DFT results

| Compound | Symmetry | Theory | Result |
|---|---|---|---|
| K2Rb3AuO2Te | Pmm2 | HSE06 | cell volume 294.0 Å³; number of atoms in the cell 9 |
| Sn2CuPd4Y | R-3m | r²SCAN | cell volume (hexagonal axes) 422.4 Å³; number of atoms in the cell 24 |
| Ba3Y | P-6m2 | LDA | cell volume (Z = 1) 174.0 Å³; volume per atom 43.50 Å³ |
| ThAg2 | P6/mmm | r2SCAN+D3(BJ) | cell volume 67.21 Å³; number of formula units Z 1; volume per atom 22.40 Å³ |
| Pb3CoIrO6 | R-3c | PBE+U | cell volume (hexagonal axes) 985.4 Å³; number of formula units Z 6 |
| NiFeZr4 | I422 | GGA-PBE | cell volume 223.2 Å³; number of atoms in the cell 12; volume per atom 18.60 Å³ |
| CaO3 | Aea2 | r²SCAN | cell volume 194.2 Å³; number of formula units Z 4 |
| Au5Sr | P6/mmm | r²SCAN | cell volume (Z = 1) 127.9 Å³ |